Computed values

Q: What does r²SCAN give for PtGa4 in Im-3m?
A: The density ρ is 8.05 g/cm³, the E_compound − E_competing phases is 301 meV atom⁻¹, the cohesive energy per atom is 3.48 eV per atom and the density of states at the Fermi level is 0.49 per eV per atom.

Q: What does r2SCAN+rVV10 give for amorphous Ge50Se31Te19 (remark: a learned potential made the glass)?
A: The density ρ is 5.091 g/cm³, the Young's modulus is 30.929 GPa, the mean coordination number is 3.007, the average nearest-neighbor bond length is 2.585 Å and the E_form is -0.046 eV per atom.

Q: What does r²SCAN give for ScCrTe₂ in P3̄m1?
A: The density ρ is 5.81 g/cm³, the E_compound − E_competing phases is 98 meV atom⁻¹, the cohesive energy per atom is 3.92 eV per atom and the density of states at the Fermi level is 0.30 per eV per atom.

Task: estimate the HSE result for PbSnS₃ in C2/m.
Answer: density ρ 5.379 g/cm³, avg. NN distance rNN 2.565 Å, lattice parameter a 11.81 Å, unit-cell edge length b 6.991 Å, lattice parameter c 6.526 Å and β (conventional cell) 104.6 deg
In the lab, PbSnS3 (orthorhombic, Pnma) shows a density of 6.01 g/cm³ (calculated from X-ray cell).

Task: estimate the r2SCAN+rVV10 result for a-Ta₀.₅₁Nb₀.₄Bi₀.₀₉O₂.₄₁ (remark: a learned potential made the glass).
Answer: density ρ 5.919 g/cm³, Young's modulus 63.481 GPa, average coordination number of the cations 5.483, average nearest-neighbor bond length 1.981 Å and E_form -2.825 eV per atom

Task: estimate the r²SCAN result for MnCo₂Al₄ in I4/mmm.
Answer: density ρ 5.27 g/cm³, E_compound − E_competing phases 27 meV atom⁻¹, cohesive energy per atom 4.27 eV per atom and density of states at the Fermi level 0.28 per eV per atom

Q: What does r²SCAN give for TiIr₂Al in Fm3̄m?
A: The density ρ is 13.35 g/cm³, the avg. NN distance rNN is 2.647 Å, the lattice parameter a is 6.114 Å and the mean bond length between the Ir site and its 8 nearest neighbours is 2.647 Å.

Q: What does r²SCAN give for Li₃C₂₀Cl in Cmmm?
A: The density ρ is 1.76 g/cm³, the E_compound − E_competing phases is 33 meV atom⁻¹, the cohesive energy per atom is 6.75 eV per atom and the density of states at the Fermi level is 0.16 per eV per atom.

Task: estimate the r2SCAN+rVV10 result for a-Ge₀.₃₃Te₀.₂₉Se₀.₀₇S₀.₃₁ (remark: a learned potential made the glass).
Answer: density ρ 4.15 g/cm³

Q: What does r2SCAN+rVV10 give for amorphous aluminum calcium oxynitride (Ca/(Al+Ca) = 0.2, N/(N+O) = 0.41) (remark: a learned potential made the glass)?
A: The density ρ is 3.04 g/cm³.

Q: What does r2SCAN+rVV10 give for MnTi₃Se₆ in R3̄?
A: The density ρ is 5.40 g/cm³, the E_compound − E_competing phases is 1 meV atom⁻¹ and the cohesive energy per atom is 4.72 eV per atom.

Task: estimate the r2SCAN+U result for Li3Mg2Ni2IrO8 in Cmm2.
Answer: density ρ 5.80 g/cm³ and E_compound − E_competing phases 36 meV atom⁻¹

Q: What does r²SCAN give for La8MgGa2 in Immm?
A: The density ρ is 6.09 g/cm³.

Q: What does HSE give for AgAuSiSSe₂ in P2₁ (remark: doubtful: the cells may differ in a second way, such as a distortion that only some of them made, so their differences needn't come from the stated change)?
A: The density ρ is 5.092 g/cm³.

Task: estimate the r2SCAN+rVV10 result for CaSc₂Te₄ in P2/m.
Answer: density ρ 4.88 g/cm³, E_compound − E_competing phases 19 meV atom⁻¹ and cohesive energy per atom 4.51 eV per atom

Q: What does r2SCAN+rVV10 give for Sc₃InSe₆ in Pna2₁?
A: The density ρ is 4.88 g/cm³, the E_compound − E_competing phases is 77 meV atom⁻¹ and the cohesive energy per atom is 4.72 eV per atom.

Q: What does r2SCAN+rVV10 give for LaSmSiO₅ in C2/c?
A: The density ρ is 5.68 g/cm³ and the E_compound − E_competing phases is 19 meV atom⁻¹.
Experiment gives LaSmSiO5 (P21/c) a density of 6.1 g/cm³ (solid solution).

Task: estimate the r²SCAN result for Zr₂SiN₄ in Pnma.
Answer: density ρ 5.47 g/cm³, E_compound − E_competing phases 263 meV atom⁻¹ and cohesive energy per atom 6.40 eV per atom

Task: estimate the r2SCAN+rVV10 result for Cd₅SeS₄ in P2₁.
Answer: density ρ 4.98 g/cm³, E_compound − E_competing phases 1 meV atom⁻¹ and cohesive energy per atom 2.94 eV per atom

Q: What does r²SCAN give for ScVCo in Imma?
A: The density ρ is 5.81 g/cm³.

Q: What does r²SCAN give for NbRh3 in Pm-3m?
A: The density ρ is 11.54 g/cm³, the E_compound − E_competing phases is 7 meV atom⁻¹, the cohesive energy per atom is 6.26 eV per atom and the density of states at the Fermi level is 0.50 per eV per atom.

Task: estimate the r²SCAN result for Ti2Ni2Cd in P4/mbm.
Answer: density ρ 7.45 g/cm³, E_compound − E_competing phases -10 meV atom⁻¹, cohesive energy per atom 4.27 eV per atom and density of states at the Fermi level 0.58 per eV per atom

Task: estimate the r²SCAN result for Sr₃Ga₄Ge₄ in C2/m.
Answer: density ρ 5.32 g/cm³, E_compound − E_competing phases 50 meV atom⁻¹, cohesive energy per atom 3.42 eV per atom and density of states at the Fermi level 0.24 per eV per atom

Task: estimate the r²SCAN result for LiTaIrAl in F-43m (+3% biaxial strain in the (001) plane).
Answer: density ρ 11.39 g/cm³, avg. NN distance rNN 2.683 Å, shortest Al–neighbor distance in the first coordination shell 2.683 Å, longest center-to-vertex distance in the Al coordination polyhedron 2.683 Å and strain component in the direction normal to (001) -2.795 %